DFT results

Compound, Space group, Case, Method, Result
Co4LiGaGe2, P4/nmm, 2 + 2 superlattice, PET-OMat-S (machine-learned potential), polycrystalline shear modulus in the Voigt-Reuss-Hill approximation 65.39 GPa; Hill-averaged Young's modulus 172.2 GPa; Poisson's ratio ν_H in the Hill approximation 0.317; polycrystalline longitudinal sound velocity 5.449 km s⁻¹; S-wave velocity of the polycrystalline material 2.822 km s⁻¹; Debye temperature from elastic constants 415.8 K
La5Si2P2, Cmce, -, r2SCAN+rVV10, total magnetic moment per atom 0.07 μB per atom
ordered Mg0.8Cd0.2S, I-4m2, "F_S center, site 4f at 0 0.5 0.05, in the growth that favours it most", r2SCAN with HSE06 band edges, formation energy with the Fermi level at midgap 1.11 eV
SrZnO2 (strontium zinc oxide), Pnma, -, "r2SCAN+U, scaled to measurement", photoluminescence (PL) emission energy of divalent manganese from r2SCAN with a Hubbard U correction 2.20 eV